Calculated properties

According to AM05, C14 Fe₂Sc (P6₃/mmc) has a lattice parameter a of 4.819 Å and a cell parameter along the c axis of 7.910 Å. Measurements on it find a = 4.953, c = 8.093 Å (C14 MgZn2 type, polycrystal, X-ray diffraction). At the r2SCAN+SOC level, electrons in orthorhombic LiBr·H₂O (Cmcm) shows a Seebeck coefficient S at T = 600 K and doping concentration 1e+18 cm⁻³ of -465 μV K⁻¹, a Seebeck coefficient S at T = 600 K and doping concentration 1e+19 cm⁻³ of -271 μV K⁻¹ and a Seebeck coefficient S at T = 600 K and doping concentration 1e+20 cm⁻³ of -105 μV K⁻¹. According to r2SCAN, hexagonal BaSi₃ (P6₃/mmc) has a mean atoms-in-molecules (AIM) charge on Ba of 1.25 e and a mean atoms-in-molecules (AIM) charge on Si of -0.42 e. According to PBEsol+DMFT, monoclinic MnTiSe₄ (C2/m) has a highest long-lived on-site d-electron moment in the paramagnetic (PM) phase of 3.129 Bohr magnetons and a maximum instantaneous local moment of a d shell of 3.368 Bohr magnetons. At the r2SCAN+U level, monoclinic Mo₂CaO₄ (Cm) shows a VB effective density of states at 300 K of 1.4e+20 per cm³, an E(VB) − E(VB−1) in the spin channel of the valence-band maximum of 0.13 eV and a magnitude of the VBM offset between spin channels of 0.19 eV. According to r2SCAN, a Ta–Mg defect pair (Ta_Hf–Mg_Hf) in m-HfO₂ has a (-2/-1) defect level above the top of the valence band of 4.31 eV and a (-3/-2) defect level above the top of the valence band of 4.77 eV. At the r2SCAN shifted to the HSE06 gap level, orthorhombic MgBa₄Ge₂N₆ (Fddd) shows a long-wavelength index of refraction of 2.33, a clamped-ion dielectric permittivity ε(∞) of 5.41, an optical constant n at 589 nm of 2.46, a double refraction at long wavelengths of 0.044, a birefringence (λ = 589 nm) of 0.056 and a Vd of 12. At the r2SCAN+rVV10 level, monoclinic Ag₅Te₆ (C2/m) shows a reflection dip wavelength λ_dip of 400 nm and a dip reflectivity R_dip of 9 %.